Calculated properties

intermetallic Y<sub>4</sub>Ni<sub>4</sub>Al (#12) was studied in r2SCAN, where its second-order elastic constant C<sub>46</sub> equals -3.5 GPa. SrFe<sub>3</sub>O(PO<sub>4</sub>)<sub>3</sub> (#11) was studied in r2SCAN+U, where its second-order elastic constant C<sub>46</sub> equals -1.1 GPa.